Calculated properties

triclinic KNdS2O8 (P-1) by r2SCAN -> mean on-site force constant Φii of K 47 N/m, mean on-site force constant Φii of Nd 189 N/m, mean on-site force constant Φii of S 1239 N/m, mean on-site force constant Φii of O 362 N/m
triclinic NbBiO4 (P-1), interstitial H, in the growth that favours it most by r2SCAN with HSE06 band edges (remark: further charges may be stable) -> defect formation energy at the valence band maximum (q = +1) -1.66 eV, defect formation energy at the valence band maximum (q = -1) 4.74 eV
monoclinic F (P21/c) by HSE06+D3(BJ) -> lowest optical phonon frequency at Γ (imaginary shown as negative) 27.43 1/cm
CuAu-I In0.5Al0.5As, vacancy on the In sublattice by r2SCAN+rVV10 with HSE06 band edges -> ZPL position for electron capture by a center of charge -1 0.78 eV, reorganisation energy λ for electron capture by a centre of charge -1 0.23 eV, average vibrational quantum for electron capture by a centre of charge -1 24 meV, lower bound on the Huang–Rhys factor S for electron capture in charge state -1 9.7, classical electron capture barrier for charge state -1 0.33 eV, PL peak position for radiative electron capture by the -1 charge state 0.55 eV